Computed values

With r²SCAN, we obtain for the potassium ruthenium fluoride K₆RuF₁₂ in R-3, No. 148 an energy above hull of 68 meV/atom, a cohesive energy of 3.65 eV/atom, a states at Fermi level of 0.65 per eV per atom, an unenhanced Sommerfeld coefficient of 28.9 mJ/(mol K²) and a density of 2.39 g/cm³.